Calculated properties

Compound & Space group & Theory & Remark & Result \\
\hline
SbAsTe2I2 & P3m1 & r2SCAN+rVV10 & - & net moment per formula unit 0.00 μB \\
garnet-type Co$_3$Al$_2$Si$_3$O$_{12}$ & - & AM05 & in its own antiferromagnetic order & total magnetic moment per formula unit 0.00 μB \\
Cu8Mg4Ge4AsTe15 & Cm & HSEsol & - & total magnetic moment 0.00 μB per formula unit \\
TaIrSi & Pnma & r2SCAN+rVV10 & - & magnetic moment per formula unit 0.00 μB \\
Sc4Se3S2 & C2/m & r²SCAN & - & total spin moment 0.00 μB per formula unit \\
hexagonal Gd$_9$Nb$_4$As & P6$_3$/mmc, No. 194 & PBE+U & another spin order may be lower & net moment per formula unit 72.35 μB \\
rhombohedral PtCrO$_2$ & R$\bar{3}$m, No. 166 & PBEsol & not the ground state & total magnetic moment 2.93 μB/formula unit \\
hexagonal Co$_2$In$_2$O$_5$ & P6$_3$/mmc, No. 194 & PBE+U & - & total spin moment 0.00 μB/formula unit \\
antiperovskite Lu$_3$InN & - & r²SCAN & - & net moment 0.00 μB/formula unit \\
tetragonal YVSi & P4/nmm, No. 129 & r²SCAN & - & total magnetic moment 0.60 μB/formula unit \\
monoclinic Ni$_3$V$_4$O$_6$F$_6$ & C2, No. 5 & PBE+U & another spin order may be lower & magnetic moment 1.99 μB/formula unit \\
trigonal VSi$_2$C$_3$ & P3m1, No. 156 & HSE06 & another spin order may be lower & magnetic moment per formula unit 1.00 μB \\
hexagonal LaBa$_3$Ru$_2$O$_9$ & P6$_3$/mmc, No. 194 & r²SCAN & other calculations of this phase find no net moment & magnetic moment 5.00 μB per formula unit \\
trigonal HfTi$_7$C & P3m1, No. 156 & r²SCAN & - & magnetic moment per formula unit 0.00 μB \\
HfFeGe & P63/mmc & PBEsol & - & total spin moment per formula unit 0.14 μB \\
hexagonal CrNiAs & P$\bar{6}$2m, No. 189 & r²SCAN & - & magnetic moment 3.2 μB/formula unit \\
monoclinic HfMo$_6$S$_{14}$Cl$_{12}$ & C2/m, No. 12 & r2SCAN+D4 & - & magnetic moment 0.00 μB/formula unit \\
tetragonal Ca$_2$Ni$_3$RhAs$_4$ & P$\bar{4}$m2, No. 115 & r²SCAN & - & magnetic moment 0.00 μB per formula unit \\
trigonal TlFe$_2$Cl$_6$ & P$\bar{3}$1m, No. 162 & r²SCAN & the magnetic order is undecided & total magnetic moment 0.00 μB/formula unit \\
KCrO2 & R-3m & PBE & - & magnetic moment per formula unit 0.00 μB \\
hexagonal ErPdSn & P$\bar{6}$2m, No. 189 & HSE06 & other calculations of this phase find no net moment & net moment per formula unit 3.10 μB \\
CaLaIn & P63/mmc & r²SCAN & - & total magnetic moment 0.00 μB/formula unit \\
cubic In$_7$GaAl$_{24}$P$_{32}$ & P$\bar{4}$3m, No. 215 & r2SCANh & - & magnetic moment 0.00 μB per formula unit \\
trigonal PbRuTeO$_6$ & P312, No. 149 & PBEsol & other calculations of this phase find no net moment & total spin moment 2.00 μB per formula unit \\
cubic CsVI$_6$ & F$\bar{4}$3m, No. 216 & TPSS & - & total spin moment 0.20 μB/formula unit \\
Be2Rh3Tb & P6/mmm, hexagonal & r²SCAN & 4f moments left out & total spin moment 0.00 μB per formula unit \\
tetragonal MgZnS$_2$ & I$\bar{4}$2d, No. 122 & r²SCAN & - & total spin moment 0.00 μB per formula unit \\
tetragonal Sr$_3$ZrOsO$_7$ & I4mm, No. 107 & optB88-vdW & - & magnetic moment 0.10 μB per formula unit \\
trigonal FeCu$_3$C$_6$N$_6$ & P$\bar{3}$1m, No. 162 & vdW-DF2 & another spin order may be lower & magnetic moment per formula unit 1.00 μB \\
rhombohedral Ag$_2$BiTeO$_6$ & R$\bar{3}$, No. 148 & r²SCAN & - & total spin moment 0.70 μB/formula unit \\
AlMnNi2C & P4/mmm & r²SCAN & another spin order may be lower & total magnetic moment 2.54 μB per formula unit \\
PrGaSi & P-6m2 & r²SCAN & 4f moments left out & total spin moment 0.00 μB/formula unit \\